Calculations on MgCd2S2Te [P3m1] (+3% biaxial strain in the (0001) plane) with DFT (PBEsol) yield a lowest optical phonon frequency at Γ (imaginary shown as negative) of 30.92 cm^-1.

Calculations on Au2HgGeTe4 [I-42m] with SevenNet-0 (machine-learned potential) yield a lowest optical phonon frequency at Γ (imaginary shown as negative) of 24.51 cm^-1.